Computed values

[DFT-r2SCAN] LaCoPdAs2 in P4/nmm: cell volume per atom = 17.9 A^3/atom